First-principles data

crystal, functional, separation work [J/m^2], shortest film–substrate distance [Å], contact potential difference Φ(Sm) − Φ(Cu2SnTe3) [eV]
hexagonal Sm(0001)/orthorhombic Cu2SnTe3(101) interface, r²SCAN+rVV10, 2.40, 2.83, -1.13